Computed values

formula  symmetry  functional  vibrational free energy (50 K) [meV/atom]  vibrational free energy (100 K) [meV/atom]  vibrational free energy (200 K) [meV/atom]  vibrational free energy (298 K) [meV/atom]  vibrational free energy (600 K) [meV/atom]  vibrational free energy (1000 K) [meV/atom]
ZnCoF6  R-3  r²SCAN+U  59  57  47  28  -65  -246
LiSrSbS3  P2_1/c  r2SCAN  33  29  10  -19  -152  -386
Co13Pt3  P-6m2  r2SCAN  32  29  12  -16  -145  -376
Fe5Co3  Im-3m  r2SCAN  44  43  32  12  -91  -286
Mg2Sn3O8  C2/m  r2SCAN  70  69  61  47  -32  -192
CaNiGa2  Cmcm  r2SCAN  29  25  5  -25  -162  -403
Pd7Ga3  C2/m  r2SCAN  25  21  -1  -35  -181  -435
SnSe  P2_1/m  r²SCAN+rVV10  17  9  -22  -65  -240  -533
α-PbCl2-type MnF2  -  r²SCAN+U  45  43  31  10  -97  -296
MoSi2-type Ti2Pd  I4/mmm  r2SCAN  34  31  14  -13  -139  -365
Ba2GaTaO6  Fm-3m  r2SCAN  57  55  45  26  -70  -255
MnPtS4  C2/m  r²SCAN+rVV10  45  43  31  9  -97  -297
Cu2InGaTe4  I-42m  r²SCAN+rVV10  22  16  -10  -48  -207  -478
C6H12MnN8O4  P-1  r²SCAN+rVV10  192  191  185  174  120  8
SrZrWO6  P-31c  r2SCAN  65  63  52  33  -60  -239
LiLuW2O8  P2/c  r2SCAN  71  69  60  43  -44  -214
Sr4Te3Se  P2/c  r²SCAN+rVV10  18  11  -18  -58  -226  -510
Sc3GaO  Pm-3m  r2SCAN  45  42  29  6  -104  -309
K2PdP2  Cmcm  r²SCAN+rVV10  30  25  3  -30  -173  -422
BaSr2CaSb2O  I4mm  r²SCAN+rVV10  25  19  -6  -42  -195  -458
YI3  R-3  r²SCAN+rVV10  14  5  -30  -76  -264  -572
Ca3AlP3  Pnma  r2SCAN  41  39  25  2  -110  -318
Mn5Ge2  Ibam  r2SCAN  31  27  9  -20  -152  -387
V3Sb2  C2/m  r2SCAN  33  30  12  -15  -144  -373